Computed values

With r2SCANh, we obtain for Cs2HfF6 (space group P-3m1) a unit cell volume of 175.3 Å³ and a number of atoms in the cell of 9.